Calculated properties

r²SCAN predicts that YGa on β-Ga2O3(010) has an interface energy of -1.31 J/m².
r²SCAN gives the TlBi(210) surface [Pm-3m] (remark: perhaps lowered by a distortion) a surface energy of 0.13 J/m².